[r2SCAN meta-GGA] BaZrB2O6 (P-31c, No. 163): volume of the conventional unit cell = 264.2 Å³, number of atoms in the cell = 20
[r2SCANh] Ge-II: unit cell volume (4 atoms) = 73.92 Å³, volume per atom = 18.48 Å³
[DFT (PBEsol)] CrHf4CN4 (R3m, No. 160): unit cell volume (hexagonal axes) = 327.2 Å³, number of atoms in the cell = 30
[r2SCAN+rVV10] YInSe3 (yttrium indium selenide) (P21/m, No. 11): unit-cell volume = 298.2 Å³, number of formula units Z = 2
[HSEsol] Pb4O2F2IBr (Cmm2): conventional cell volume (Z = 2) = 444.8 Å³
[r2SCAN+rVV10] Rb9Sc8O16 (rubidium scandium oxide) (Cmmm, No. 65): unit cell volume = 1313 Å³, number of atoms in the cell = 66
[DFT (PBEsol)] BaYTi2O6 (barium yttrium titanium oxide) (P4/mmm, No. 123): cell volume V = 119.1 Å³, number of atoms in the cell = 10, volume per atom = 11.91 Å³
[rVV10] PdPS (Pbcn, No. 60): unit cell volume = 455.5 Å³, number of atoms in the cell = 24, volume per atom = 18.98 Å³
[DFT-LDA] ScNaKCsF6 (Pmmm, No. 47): volume of the conventional unit cell = 147.5 Å³, number of atoms in the cell = 10, volume per atom = 14.75 Å³
[SevenNet-0 (machine-learned potential)] Ir-Cu-Al compound IrCu2Al (F-43m, No. 216): unit-cell volume (Z = 4) = 208.8 Å³
[r2SCAN+SOC] Pd-Pb compound Pd7Pb (I4/mmm, No. 139): unit cell volume (16 atoms) = 253.3 Å³
[HSE06 hybrid DFT] AlTlPAs (R3m, No. 160): unit cell volume (hexagonal axes) = 600.2 Å³, number of atoms in the cell = 24
[PET-OMAD-S (machine-learned potential)] elpasolite LaLiCs2Cl6: unit cell volume = 1190 Å³, number of atoms in the cell = 40
[r2SCAN meta-GGA] V-Pb compound V2Pb (I4/mmm, No. 139): volume of the conventional unit cell = 99.62 Å³, number of atoms in the cell = 6, volume per atom = 16.60 Å³
[PBE+D3(BJ)] GeSiO4 (P21, No. 4): cell volume = 170.5 Å³, number of formula units Z = 2
[r2SCAN meta-GGA] NaY2AgS4 (Imma): unit-cell volume (32 atoms) = 705.6 Å³